crystal & space group & case & theory & result \\
\hline
osmium trioxide difluoride & #14 & for T = 300 K & r²SCAN+rVV10 & median speed (heat carriers along the worst direction) 0.93 km/s; median lifetime (heat carriers along the worst direction) 6.6 ps \\
CaNi6Sb4 & #187 & - & r2SCAN & mean Bader charge (Ca) 1.35 e; mean Bader charge (Ni) -0.13 e; mean Bader charge (Sb) -0.14 e \\